| Formula | Symmetry | Theory | Result |
|---|---|---|---|
| NaMo4S8 | R3m | r2SCAN | unit-cell volume (hexagonal axes) 802.6 Å³; number of atoms in the cell 39; volume per atom 20.58 Å³ |
| C7Si5 | C2 | PBEsol | conventional cell volume (24 atoms) 232.4 Å³ |
| Pb2TiSnO6 | P4mm | HSE06 | unit cell volume (Z = 1) 132.5 Å³ |
| Mg3Fe8Cd | R3m | r2SCAN | unit cell volume (hexagonal axes) 524.2 Å³; number of formula units Z 3 |
| Pt3In | I4/mmm | r2SCAN | cell volume (Z = 2) 130.4 Å³ |
| iron pyrite (FeS2) | - | r2SCAN | unit-cell volume (12 atoms) 157.7 Å³; volume per atom 13.14 Å³ |
| Cd(BF4)F | C2/c | r2SCAN | conventional cell volume (Z = 4) 399.3 Å³ |
| MgCdTe2 | I-42d | LDA | unit cell volume 521.3 Å³; number of formula units Z 4 |
| MoW3O12 | Pm | optB86b-vdW | unit cell volume (16 atoms) 226.3 Å³ |
| Na2FeAlSi4O12 | C2 | r2SCAN+U | volume of the unit cell (40 atoms) 416.4 Å³ |
| BaSn2Te2S | Pm | r2SCAN | unit cell volume 402.7 Å³; number of atoms in the cell 12; volume per atom 33.56 Å³ |
| TaWReP3 | Cm | vdW-DF-cx | unit cell volume (Z = 2) 176.6 Å³ |
| Fe2Co2Ni | I4mm | MACE-MPA-0 (machine-learned potential) | volume of the conventional unit cell 114.1 Å³; number of formula units Z 2 |
| YAlN2 | R-3m | PBEsol | unit cell volume (hexagonal axes) 135.4 Å³; number of formula units Z 3; volume per atom 11.28 Å³ |
| VO2(OH) | Cc | r2SCAN+D4 | cell volume 182.4 Å³; number of atoms in the cell 20 |
| TiVCSi | P-3m1 | PET-OMAD-S (machine-learned potential) | unit cell volume (8 atoms) 94.32 Å³ |
| GaAl5As6 | Cm | r2SCAN | cell volume V (24 atoms) 548.4 Å³; volume per atom 22.85 Å³ |
| Ag2HgAuF8 | P-1 | r2SCAN | unit cell volume 176.3 Å³; number of atoms in the cell 12; volume per atom 14.69 Å³ |
| Rb2NpCl8 | C2/m | r2SCAN+U | unit-cell volume (22 atoms) 939.6 Å³ |
| HfSn3S8 | P-3m1 | r2SCAN+D3(BJ) | cell volume V 275.8 Å³; number of atoms in the cell 12 |
| Rb4TlLa3O8 | R-3m | r2SCAN | volume of the unit cell (hexagonal axes) 916.3 Å³; number of formula units Z 3 |
| C14H19N3 | P2_1 | r2SCAN+rVV10 | unit cell volume (Z = 2) 609.1 Å³ |
| Ca2STe | P4/mmm | PBEsol | cell volume 108.1 Å³; number of formula units Z 1 |
| AcSi | Cmcm | r2SCAN | volume of the unit cell (Z = 4) 231.8 Å³ |